According to DFT-r2SCAN, LiCd2AlSiP4 [C2] has a cell volume of 364.1 Å³ and a number of atoms in the cell of 18.
According to PET-OMat-S+D3(BJ) (machine-learned potential), CdPSeS2 [No. 12] has a cell volume of 461.4 Å³ and a number of atoms in the cell of 20.